DFT results

## AgGaGeO4 in I-4, at 600 K
r²SCAN results
frequency ω at which the normalized cumulative κL reaches 50%: 38 cm^-1
frequency ω at which the normalized cumulative κL reaches 90%: 167 cm^-1

## InMgYS4 in Imma, orthorhombic, at 600 K
r²SCAN results
frequency ω at which the normalized cumulative κL reaches 50%: 40 cm^-1
frequency ω at which the normalized cumulative κL reaches 90%: 109 cm^-1

## AlCl3 in C2/m, monoclinic, at 600 K
r²SCAN+rVV10 results
frequency ω at which the normalized cumulative κL reaches 50%: 64 cm^-1
frequency ω at which the normalized cumulative κL reaches 90%: 181 cm^-1

## ordered Sc2Te2.5Se0.5 in C2/m, monoclinic, at 600 K
r²SCAN+rVV10 results
frequency ω at which the normalized cumulative κL reaches 50%: 40 cm^-1
frequency ω at which the normalized cumulative κL reaches 90%: 102 cm^-1

## BeP2 in P4_12_12, tetragonal, at 300 K
r²SCAN results
frequency ω at which the normalized cumulative κL reaches 50%: 92 cm^-1
frequency ω at which the normalized cumulative κL reaches 90%: 164 cm^-1

## gamma-InSe in R3m, rhombohedral, at 300 K
r²SCAN+rVV10 results
frequency ω at which the normalized cumulative κL reaches 50%: 41 cm^-1
frequency ω at which the normalized cumulative κL reaches 90%: 75 cm^-1

## double perovskite NbYSr2O6, at 300 K
r²SCAN results
frequency ω at which the normalized cumulative κL reaches 50%: 60 cm^-1
frequency ω at which the normalized cumulative κL reaches 90%: 204 cm^-1

## YSi2 in P6/mmm, at 300 K
r²SCAN results
frequency ω at which the normalized cumulative κL reaches 50%: 84 cm^-1
frequency ω at which the normalized cumulative κL reaches 90%: 254 cm^-1

## ordered ZnTe0.8Se0.2 in P3m1, trigonal, at 300 K
r²SCAN+rVV10 results
frequency ω at which the normalized cumulative κL reaches 50%: 37 cm^-1
frequency ω at which the normalized cumulative κL reaches 90%: 73 cm^-1

## La2YAgS5 in Cmc21, at 300 K
r²SCAN results
frequency ω at which the normalized cumulative κL reaches 50%: 72 cm^-1
frequency ω at which the normalized cumulative κL reaches 90%: 142 cm^-1

## ZrSc3O6 in P2_1/m, monoclinic, at 600 K
r²SCAN results
frequency ω at which the normalized cumulative κL reaches 50%: 105 cm^-1
frequency ω at which the normalized cumulative κL reaches 90%: 274 cm^-1

## PdHgP2O7 in C2/c, monoclinic, at 300 K
r²SCAN results
frequency ω at which the normalized cumulative κL reaches 50%: 49 cm^-1

## open-framework Si (Si24), at 600 K
r²SCAN results
frequency ω at which the normalized cumulative κL reaches 50%: 85 cm^-1
frequency ω at which the normalized cumulative κL reaches 90%: 213 cm^-1

## NiBaO2 in Cmcm, orthorhombic, at 600 K
r²SCAN+U results
frequency ω at which the normalized cumulative κL reaches 50%: 204 cm^-1
frequency ω at which the normalized cumulative κL reaches 90%: 429 cm^-1

## hexagonal TiZnO3, at 300 K
r²SCAN results
frequency ω at which the normalized cumulative κL reaches 50%: 72 cm^-1
frequency ω at which the normalized cumulative κL reaches 90%: 242 cm^-1

## PtLi2O3 in C2/m, monoclinic, at 300 K
r²SCAN results
frequency ω at which the normalized cumulative κL reaches 50%: 64 cm^-1
frequency ω at which the normalized cumulative κL reaches 90%: 215 cm^-1